Ag2SiTe2Se [#36] / r²SCAN+rVV10 / elastic constant (C44) 10.4 GPa / elastic constant (C55) 14.0 GPa / elastic constant (C66) 13.2 GPa
Ti4Ir3Zn [Fmmm] / r2SCAN meta-GGA / elastic constant (C11) 290 GPa / elastic constant (C12) 176 GPa / elastic constant (C13) 143 GPa / elastic constant (C22) 278 GPa / elastic constant (C23) 192 GPa / elastic constant (C33) 273 GPa
C15H23NO5 [P1] / r²SCAN+rVV10 / elastic constant (C44) 9.5 GPa / elastic constant (C55) 10.5 GPa / elastic constant (C66) 6.6 GPa / elastic constant (C14) 2.7 GPa / elastic constant (C15) -6.0 GPa / elastic constant (C16) 1.7 GPa
Sr2LaAu6 [#191] / r2SCAN meta-GGA / elastic constant (C11) 121 GPa / elastic constant (C12) 100 GPa / elastic constant (C13) 39.6 GPa / elastic constant (C33) 67.7 GPa / elastic constant (C44) 21.4 GPa